Calculated properties

CrFeH in Pmma (+0.75% biaxial strain in the (100) plane) was studied in GAM, where its volume equals 7.9 Å³ per atom.
Sn6S3SeTe2 in C2/m, no. 12 was studied in PBEsol, where its volume equals 26.4 Å³ per atom.
Pd6Ca8Sr in R-3, no. 148 was studied in r2SCAN, where its volume equals 26.5 Å³ per atom.
LiTcO4·3H2O in P63mc, no. 186 was studied in r2SCAN+rVV10, where its volume equals 9.3 Å³ per atom.